r2SCAN predicts that Ir4Sn3Si in Pm has an electrons per atom (filled shells, Ir 5d) of 8.2, a band centre from the Fermi level (filled shells, Ir 5d) of -2.81 eV, an electrons per atom (filled shells, Sn 5s) of 1.4, a band centre from the Fermi level (filled shells, Sn 5s) of -8.01 eV, an electrons per atom (filled shells, Sn 5p) of 2.5 and a band centre from the Fermi level (filled shells, Sn 5p) of -3.91 eV.